| Formula | Space group | System | Theory | Result |
|---|---|---|---|---|
| PtRu₂La₆Cl₃ | C2/m | - | r2SCAN+rVV10 | mean imaginary part of the interband dielectric function from 800 to 2500 nm 14 |
| CrAlCe₃S₇ | P6₃ | - | r2SCAN meta-GGA | calculated electronic band gap 0.00 eV |
| MoTa₂Se₆ | C2/m | - | r2SCAN+rVV10 | elastic tensor component C46 18.5 GPa |
| Pu₂BaLi₂O₇ | I4/mmm | - | r2SCAN meta-GGA | average electron effective mass 11.00 mₑ |
| PdRh₄Ru₂ | R-3m | - | r2SCAN meta-GGA | elastic tensor component C11 530 GPa; elastic tensor component C12 175 GPa; elastic tensor component C13 140 GPa; elastic tensor component C33 520 GPa; elastic tensor component C44 118 GPa; elastic tensor component C14 31.9 GPa |
| In₃Co | P4₂/mnm | calculated at 300 K | r2SCAN meta-GGA | frequency ω at which the normalized cumulative κ_L reaches 50% 34 cm^-1; frequency ω at which the normalized cumulative κ_L reaches 90% 129 cm^-1 |
| MnRb₂Se₃ | Cmcm | - | r2SCAN+rVV10 | Mn 3d PDOS at E_F (states/eV/Mn atom) 0.11; Se 4p PDOS at E_F (states/eV/Se atom) 0.14 |
| NiCoTiGe | I-4m2 | - | r2SCAN meta-GGA | G 75.7 GPa; elastic modulus 200 GPa; Poisson's ratio σ 0.32; density ρ 8.00 g/cm³; incompressibility K 186 GPa; A^U 0.83 |